Computed values

r2SCAN gives CoRuAlGe in F-43m a Ge 4s PDOS per atom integrated over occupied states of 1.2, a mean energy of the filled germanium 4s states measured from the Fermi level of -10.59 eV, a Ge 4p PDOS per atom integrated over occupied states of 2.7 and a mean energy of the filled germanium 4p states measured from the Fermi level of -5.33 eV.

r2SCAN predicts that Ni$_{12}$ZnIn$_{3}$ in P4/mmm has a Ni 3d PDOS per atom integrated over occupied states of 8.9, a mean energy of the filled nickel 3d states measured from the Fermi level of -1.77 eV, a Zn 3d PDOS per atom integrated over occupied states of 10, a mean energy of the filled zinc 3d states measured from the Fermi level of -7.19 eV, an In 5s PDOS per atom integrated over occupied states of 1.3 and a mean energy of the filled indium 5s states measured from the Fermi level of -6.72 eV.